Computed values

Q: What does r2SCAN meta-GGA give for RbTe in Pbam, No. 55?
A: The minimum optical phonon frequency ω_min at the Γ point (imaginary modes negative) is 26.49 1/cm, the average linear thermal expansion coefficient at 300 K is 38.78 ppm/K, the average Grüneisen parameter at 300 K is 1.635, the constant-pressure heat capacity (Cp) at 300 K is 52.12 J/(mol K) and the third-law entropy at 298.15 K is 108.12 J/(mol K).